DFT results

With r²SCAN, we obtain for HfTc2Sb [Fm-3m] a mass density of 12.28 g cm⁻³, an E_coh of 5.72 eV atom⁻¹ and a density of states at the Fermi energy of 0.58 per eV per atom.